Calculations on HgZn4STe4 (Cm) with r²SCAN yield a volume of the conventional unit cell (20 atoms) of 559.8 Å³.

Calculations on NaNCO (R3m) with LDA yield a unit cell volume (hexagonal axes, 12 atoms) of 154.6 Å³ and a volume per atom of 12.88 Å³.

Calculations on RuTiCN (P63mc) with r²SCAN yield a unit-cell volume (8 atoms) of 85.30 Å³ and a volume per atom of 10.66 Å³.

Calculations on Ba4TaN4 (C2/c) with r²SCAN yield a cell volume (36 atoms) of 815.0 Å³.